Ba3 Ca2 N6 Si2 (space group C2/c), evaluated at temperature T = 300 K | DFT (r2SCAN) | lattice contribution to the thermal conductivity parallel to a: 2.9 W/(m K) | b-direction phonon thermal conductivity k<sub>ph</sub>: 2.5 W/(m K) | c-axis lattice thermal conductivity: 2.5 W/(m K)
Ca3 O6 Ru1 (space group R-3), evaluated at temperature T = 300 K | DFT (r2SCAN) (remark: metallic, and in good metals electrons carry most of the heat; the lattice part leaves out scattering by electrons, so may be too high) | lattice contribution to the thermal conductivity parallel to a: 6.8 W/(m K) | b-direction phonon thermal conductivity k<sub>ph</sub>: 6.8 W/(m K) | c-axis lattice thermal conductivity: 5.6 W/(m K)
SrEr2O4 (space group Pnma), at 300 K | DFT (r2SCAN) | phononic part of the thermal conductivity: 5.5 W/(m K) | lattice thermal conductivity without isotope scattering: 5.5 W/(m K) | polycrystalline lattice thermal conductivity (100 nm grain size): 3.8 W/(m K) | lattice thermal diffusivity α<sub>L</sub>: 2.2 mm²/s | isochoric heat capacity per unit volume: 2.45 MJ/(m³ K) | specific-heat-weighted anharmonic phonon linewidth in percent of frequency: 2.3
dialuminum triselenide (Al<sub>2</sub>Se<sub>3</sub>) (space group Imm2), evaluated at temperature T = 300 K | r2SCAN+rVV10 | lattice contribution to the thermal conductivity parallel to a: 16 W/(m K) | b-direction phonon thermal conductivity k<sub>ph</sub>: 7.5 W/(m K) | c-axis lattice thermal conductivity: 6.9 W/(m K)
F5 Mg4 N1 (space group C2/m), evaluated at temperature T = 300 K | DFT (r2SCAN) | phononic part of the thermal conductivity: 2.7 W/(m K) | lattice thermal conductivity without isotope scattering: 2.7 W/(m K) | polycrystalline lattice thermal conductivity (100 nm grain size): 2.4 W/(m K) | lattice thermal diffusivity α<sub>L</sub>: 0.90 mm²/s | isochoric heat capacity per unit volume: 2.96 MJ/(m³ K) | specific-heat-weighted anharmonic phonon linewidth in percent of frequency: 7.2
Bi2InS4Cl (space group C2/m), at 300 K | r2SCAN+rVV10 | b-direction phonon thermal conductivity k<sub>ph</sub>: 1.9 W/(m K)
Fe1 H6 Sr2 (space group Fm-3m), evaluated at temperature T = 300 K | DFT (r2SCAN) | phononic part of the thermal conductivity: 17 W/(m K) | lattice thermal conductivity without isotope scattering: 17 W/(m K) | polycrystalline lattice thermal conductivity (100 nm grain size): 9.2 W/(m K) | lattice thermal diffusivity α<sub>L</sub>: 9.8 mm²/s | isochoric heat capacity per unit volume: 1.71 MJ/(m³ K) | specific-heat-weighted anharmonic phonon linewidth in percent of frequency: 1.7
Ge1 In2 S1 (space group I-42d), evaluated at temperature T = 600 K | r2SCAN+rVV10 | phononic part of the thermal conductivity: 3.5 W/(m K) | lattice thermal conductivity without isotope scattering: 3.5 W/(m K) | polycrystalline lattice thermal conductivity (100 nm grain size): 2.2 W/(m K) | lattice thermal diffusivity α<sub>L</sub>: 2.3 mm²/s | isochoric heat capacity per unit volume: 1.49 MJ/(m³ K) | specific-heat-weighted anharmonic phonon linewidth in percent of frequency: 2.4